Formula & Space group & Method & Result \\
\hline
Zr3NbGa2C2 & P3m1 & DFT (r2SCAN) & unit cell volume 130.3 Å³; number of formula units Z 1; volume per atom 16.29 Å³ \\
chromium antimony triselenide & Pnma & DFT (r2SCAN) & unit cell volume (20 atoms) 485.2 Å³; volume per atom 24.26 Å³ \\